{"compound": "B22P3Se4", "space_group": "P-3m1", "method": "DFT-r2SCAN", "shear modulus [GPa]": 46, "Young's modulus [GPa]": 112}
{"compound": "YHg", "space_group": "Pm-3m", "method": "r2SCAN+rVV10", "formation energy [eV per atom]": -0.6}
{"compound": "Pd3P2S8", "space_group": "P-3m1", "system": "interstitial Cu atom", "method": "r2SCAN+rVV10 with HSE06 band edges", "transition level above valence band (+1/0) [eV]": 1.97, "transition level below conduction band (+1/0) [eV]": 0.62}
{"compound": "rock-salt SmS", "system": "4f electrons in the valence", "method": "DFT (LDA)", "longitudinal speed of sound [km/s]": 4.56, "transverse speed of sound [km/s]": 2.74, "Debye temperature [K]": 311, "expt.": "longitudinal speed of sound = 4171 m/s (NaCl type, polycrystal), transverse speed of sound = 2533 m/s, or 2.533 km/s (NaCl type, polycrystal), Debye temperature = 247 K (black, single crystal, calorimetric, thermal relaxation calorimetry)"}
{"compound": "Hg2TcF6", "space_group": "P-1", "method": "DFT-HSE06", "theoretical band gap [eV]": 2.9}
{"compound": "CaPtO3", "space_group": "Cmcm", "method": "HSEsol", "formation energy [eV per atom]": -1.7}
{"compound": "SrPd6Al12", "space_group": "R-3m", "method": "DFT-r2SCAN", "mean Bader basin volume (Sr) [Å³]": 20.1, "mean Bader basin volume (Pd) [Å³]": 29.6, "mean Bader basin volume (Al) [Å³]": 10.7}
{"compound": "Ba4IrPd", "space_group": "C2/c", "method": "r2SCAN+rVV10", "exfoliation energy [meV/Å²]": 33.5, "exfoliation energy [meV/atom]": 159, "layer states at Fermi level [per eV per atom]": 0.74, "layer work function [eV]": 2.44, "layer thickness between outermost nuclei [Å]": 6.73}